Simulation summary

Ti$_{5}$In$_{2}$Sb (I4/mmm, #139) / r2SCAN / unscreened free-electron (Drude) plasma energy: 2.53 eV / minimum unscreened ħω_p over polarizations: 1.75 eV / lowest plasmon frequency: 15.38 eV / plasmonic quality factor −ε$_{1}$/ε$_{2}$ at 633 nm: 0.09 / solar absorptivity of the opaque material: 43 % / luminous transmittance of a 10 nm thick film: 25 %
orthorhombic Bi₂AlCs₃ (Pbca, no. 61), (111) facet / r2SCAN+rVV10 (remark: perhaps lowered by a distortion) / E$_{surf}$: 0.27 J/m^2